Computed values

r2SCAN+rVV10 run on Cs2Sr3Cl8 [P-1], no spin finished: computed smallest direct gap = 5.72 eV
r2SCAN run on Yb3SiO [Pnma] finished: formation energy per atom = -1.64 eV/atom
r2SCAN run on CaCuZn [C2/m] finished: density of states at the Fermi level = 0.54 per eV per atom
r2SCAN run on Nb3TeS [P21/m] finished: V/N = 20.3 Å3/atom
r2SCAN run on Zr5AuBi3 [P63/mcm] finished: volume-specific absorption cross-section σ_abs/V of a small sphere in H₂O (400–700 nm) = 15 μm²/μm³, volume-specific absorption cross-section σ_abs/V of a small sphere in H₂O (700–1350 nm) = 5.2 μm²/μm³
r2SCAN run on Ca5VN5 [Pbcm], T/K = 300 finished: lattice thermal conductivity (κl) along [100] = 4.0 W/(m K), κL,b = 4.2 W/(m K), lattice thermal conductivity along the c axis = 4.7 W/(m K)
ωB97X run on Cu4NpO5 [I4/m] finished: maximum atom-resolved spin moment = 1.619 Bohr magnetons
r2SCAN+rVV10 run on CsKBaCdBi2 [Pmc21] finished: minimum Cd–Bi interatomic distance = 3.08 angstrom, minimum K–Bi interatomic distance = 3.49 angstrom, minimum Ba–Bi interatomic distance = 3.55 angstrom, minimum Cs–Bi interatomic distance = 3.64 angstrom
r2SCAN run on ZrGe2 (zirconium digermanide) [Cmcm] finished: equilibrium crystal shape (ECS) elongation = 1.04, Wulff shape flatness = 1.184, area fraction of the dominant facet family in the Wulff shape = 29 %, mean surface energy of the equilibrium morphology = 1.25 J m⁻², nanoparticle formation energy (size 5 nm) = -0.443 eV/atom, sphericity of the equilibrium crystal shape = 0.94
an index that was given by hand run on Y2FeSi2 [C2/m], gap: HSE06 (remark: with an index that was given by hand) finished: mask-induced best-focus difference between two pitches = 15.3 nm, thickness for OD 3 at 193 nm = 59 nm, contrast of the reticle's dense line/space pattern = 93.3 %, 193 nm refractive index (RI) of the film = 0.85, 193 nm k value of the film = 1.93
r2SCAN with HSE06 band edges run on SrNb4O11 [P6322], strontium vacancy, under the most favorable growth conditions for the defect (remark: further charges may be stable) finished: formation energy for EF in the middle of the band gap = 1.64 eV
WC run on Nb2Pd2LiAg [Amm2], on the lattice of Zr2Pd2LiAg finished: D(E) averaged from about 0.2 eV below to about 0.2 eV above EF = 0.843 states/eV per atom